compound	space group	case	theory	result	experiment
Fe-Mn-Al compound Fe2MnAl	Fm-3m	-	r2SCAN meta-GGA	density 6.47 g/cm³; cohesive energy 4.05 eV/atom; states at Fermi level 0.81 per eV per atom	-
beryllium indium sulfide BeIn2S4	Pc	spin-paired calculation	r2SCAN meta-GGA	density 3.87 g/cm³; cohesive energy 3.78 eV/atom	-
gallium aluminum arsenide Ga5AlAs6	C222	(001)-plane biaxial strain: -1%	DFT (PBE)	longest distance from Al to its first shell of neighbours 2.475 Å; strain normal to the (001) plane 0.883 %	-
EuZrP2	R-3m	-	r2SCAN meta-GGA	density 5.84 g/cm³; energy above competing phases -115 meV/atom; cohesive energy 5.22 eV/atom; states at Fermi level 0.49 per eV per atom	-
Ti5Ni4	P63/mcm	-	r2SCAN meta-GGA	magnetic moment 0.0 μB/atom	-
zirconium tungsten nitride ZrWN	P3m1	-	DFT-LDA	density of states within about 0.2 eV of the Fermi level 0.309 states/eV per atom; mean Fermi velocity 6.392 10⁵ m/s	-
face-centered cubic Pb	-	-	DFT-LDA	density of states within about 0.2 eV of the Fermi level 0.494 states/eV per atom; mean Fermi velocity 14.15 10⁵ m/s	-
lead magnesium fluoride PbMgF6	R-3	-	DFT (PBE)	shear modulus 22 GPa; Young's modulus 47 GPa	-
rutile MgF2	P42/mnm	under 2 GPa pressure	HSE06@PBE	calculated smallest direct gap 9.430 eV	MgF2 (P42/mnm) at ambient pressure: band gap 12.0 eV
Cu-Rh compound CuRh3	Pm-3m	-	PET-OMAD-S (machine-learned potential)	shear modulus (Hill average) 102.8 GPa; Young's modulus (Hill average) 270.9 GPa; highest zone-centre vibration of the computed cell 229.6 cm⁻¹; energy of mixing from Rh and Cu in the Fm-3m structure 111.6 meV/atom; Poisson's ratio (Hill average) 0.317; longitudinal speed of sound in a polycrystal 5.701 km/s	-
Hf-Mn-Rh compound HfMn5Rh6	C2/m	-	r2SCAN meta-GGA	formation energy -0.6 eV/atom	-
LiB2C2	Pnnm	-	r2SCAN meta-GGA	density 1.95 g/cm³; energy above competing phases 215 meV/atom; states at Fermi level 0.23 per eV per atom	-
Mn2Nb2O9	P1	-	r²SCAN+U	volume 11 Å³/atom	-
potassium iron scandium sulfide KFeSc2S5	P3m1	-	r2SCAN meta-GGA	largest atomic moment 3.33 μB; magnetisation 0.00 T; lead of parallel spins over the best other order -403.8 meV per magnetic atom	-
GaAl3N4	Pm	-	DFT (PBE)	lattice constant a 5.082 Å; lattice constant b 3.150 Å; lattice constant c 5.454 Å	-
YTeI	Pmmn	-	HSE06 hybrid DFT	calculated least direct gap 2.13 eV	-